Crystal, Space group, System, Theory, Median mean free path Λ of thermal energy carriers [nm], Median group velocity vg of the heat carriers [km s⁻¹], Median heat-carrier lifetime [ps]
Lu5Y3O12, I212121, at 300 K, r²SCAN, 140, 2.8, 44
Nb2CrBa3O9, "P-3m1, #164", temp. 300 K, r2SCAN+U, 81, 3.3, 22
SnCd2GeAs4, "I-4, #82", temp. 300 K, r2SCAN+rVV10, 250, 2.1, 100
NbOCl3 (niobium oxytrichloride), "P-421m, #113", temp. 300 K, r2SCAN+rVV10, 9.7, 4.9, 1.1
Ni2CrTi3P6O24, "R3, #146", temp. 600 K, r2SCAN+U, 21, 4.0, 3.5
TiY4Si2O9F6, "Cmcm, #63", temp. 600 K, r²SCAN, 16, 3.1, 3.9
LaSrON, "R3m, #160", temp. 300 K, r²SCAN, 16, 2.7, 5.7
BaVP2O8, "C2/m, #12", temp. 300 K, r2SCAN+U, 3.8, 2.7, 1.4
Co3Fe2Ge, "P-3m1, #164", temp. 300 K, r²SCAN, 26, 2.5, 11